Calculated properties

| compound | symmetry | system | functional | result | expt. |
|---|---|---|---|---|---|
| VTl2F4 | I4/mmm | +2.4% biaxial strain in the (001) plane | AM05+U | calculated E$_{g}$ 0.46 eV | - |
| WMoO$_{5}$ | Pmma, orthorhombic | - | PET-MAD-S 1.6 (machine-learned potential) | lowest optical phonon frequency at Γ (imaginary shown as negative) -223.1 1/cm | - |
| heteromorphite (Pb$_{7}$Sb$_{8}$S$_{19}$) | - | - | r2SCAN+rVV10 | mean Pb Bader volume 24.9 Å^3; mean Sb Bader volume 22.3 Å^3; mean S Bader volume 27.2 Å^3 | - |
| AlP$_{3}$O$_{9}$ | Cc, monoclinic | - | r2SCAN | energy above the convex hull 12 meV/atom; cohesive energy of the solid 5.57 eV per atom; ρ$_{calc}$ 2.88 g/cm^3 | AlP3O9 (tetragonal): density = 2.78 g/cm³ |